Calculated properties

According to LDA (VWN), GeP in R-3m (remark: doubtful: it includes the strain energy of another functional's geometry) has a structural energy difference relative to the P-3m1 form of 19.25 meV/atom.